Simulation summary

formula	symmetry	method	remark	net magnetic moment [μB/formula unit]
monoclinic H1 Ni1 Rb1 Se2	P21/m, monoclinic	r2SCAN+rVV10	-	0.00
CuMnO2	C2/m	r2SCAN0	in its own antiferromagnetic order	0.00